Computed values

[r2SCAN+D4] NH4IO3 (R3): net magnetic moment per formula unit = 0.00 μB